Simulation summary

We ran MACE-MPA-0 (machine-learned potential) on Ba2IrPtSb2 [#187] and found that its conventional cell volume (Z = 1) is 182.2 Å³.